Calculated properties

Compound; Symmetry; Case; Theory; Remark; Result
FeC2N2S2; C2/m; [100] axis strained uniaxially by +0.75%; r2SCAN+rVV10; not the ground state; lowest zone-centre optic mode frequency (negative when imaginary) 125.5 cm-1
FePt2Ag; P4/mmm; -; EAM (force field); -; lowest zone-centre optic mode frequency (negative when imaginary) 70.23 cm-1
SrLa2Te2F4; I4/mmm; -; r²SCAN; -; lowest zone-centre optic mode frequency (negative when imaginary) 61.79 cm-1
CuGaSnSe4; I-4; -; PET-OMat-S (machine-learned potential); -; "lowest zone-centre optic mode frequency (negative when imaginary) 63.95 cm-1; direction-averaged lattice contribution to the thermal conductivity at room temperature 4.374 W/m·K; in-plane (⊥ c) lattice thermal conductivity at room temperature 3.946 W/m·K; c-axis lattice thermal conductivity at room temperature 5.231 W/m·K; average lattice thermal conductivity of the isotopically pure crystal at room temperature 4.449 W/m·K"
MgLaPt; P4/nmm; -; MACE-MPA-0 (machine-learned potential); -; lowest zone-centre optic mode frequency (negative when imaginary) 55.43 cm-1
FeRh2In; P4/mmm; at a pressure of 9 GPa; HSE; -; lowest zone-centre optic mode frequency (negative when imaginary) 145.6 cm-1
quaternary Heusler MnCoNiSn; F-43m; ε_biax = +1% in the (001) plane; MACE-MPA-0 (machine-learned potential); -; lowest zone-centre optic mode frequency (negative when imaginary) 166.3 cm-1
ordered In0.5Ga0.5Te; P3m1; -; LDA; -; lowest zone-centre optic mode frequency (negative when imaginary) 17.64 cm-1